With DFT (PBEsol), we obtain for ScCuAlSn in Pmmm a density of states within about 0.2 eV of the Fermi energy of 0.322 states/eV per atom, a Fermi-surface average of v_F of 7.299 10⁵ m/s, a shear modulus (VRH average) of 58.09 GPa, a VRH-averaged elastic modulus E of 144.4 GPa, a Voigt-Reuss-Hill Poisson ratio ν_VRH of 0.243 and a longitudinal sound velocity v_l (polycrystalline) of 5.310 km/s.

Calculations on hexagonal HfVSi in P-62m with optPBE-vdW yield a density of states within about 0.2 eV of the Fermi energy of 1.057 states/eV per atom, a spin polarization around the Fermi energy of 46.76 % and a max. atomic spin moment m_s of 0.453 Bohr magnetons.

With HSE06 hybrid DFT, we obtain for YAu2Ga3 in P6/mmm a density of states within about 0.2 eV of the Fermi energy of 0.250 states/eV per atom.

Calculations on tetragonal MgRh4Ge6(001) surface in I-42m (film 4.5 angstroms in thickness) with optPBE-vdW (remark: doubtful) yield a density of states within about 0.2 eV of the Fermi energy of 0.761 states/eV per atom.

With r2SCAN meta-GGA, we obtain for hexagonal Re3N in P-6m2 a density of states within about 0.2 eV of the Fermi energy of 0.433 states/eV per atom and a Fermi-surface average of v_F of 6.095 10⁵ m/s.

With rev-vdW-DF2, we obtain for monoclinic SbGaSe2Te in Cm a density of states within about 0.2 eV of the Fermi energy of 0.089 states/eV per atom.

Calculations on tetragonal Rh2AgGa2(100) surface in P4/mbm (film 14.2 angstroms in thickness) with DFT (PBEsol) yield a density of states within about 0.2 eV of the Fermi energy of 0.428 states/eV per atom.

With HSE06 hybrid DFT, we obtain for tetragonal BaNiPb3 in I4mm a density of states within about 0.2 eV of the Fermi energy of 0.333 states/eV per atom, a shear modulus (VRH average) of 24.95 GPa, a VRH-averaged elastic modulus E of 64.28 GPa, a c11 of 85.78 GPa, a c12 of 33.77 GPa and a c13 of 33.53 GPa.

With rSCAN, we obtain for orthorhombic PtNiSi2 in Pmn2_1 a density of states within about 0.2 eV of the Fermi energy of 0.273 states/eV per atom.

Calculations on monoclinic Fe2Pt3Ni2 in Cm ((010) in-plane biaxial strain of -2%) with r2SCAN meta-GGA yield a density of states within about 0.2 eV of the Fermi energy of 0.773 states/eV per atom, a spin polarization around the Fermi energy of -57.32 % and a max. atomic spin moment m_s of 3.146 Bohr magnetons.

With SCAN, we obtain for hexagonal La2Ni2I in P-6m2 a density of states within about 0.2 eV of the Fermi energy of 0.961 states/eV per atom.

With DFT (PBEsol), we obtain for hexagonal Hf6NiAs2 in P-62m (same cell size and shape as Ti6NiAs2) a density of states within about 0.2 eV of the Fermi energy of 0.624 states/eV per atom.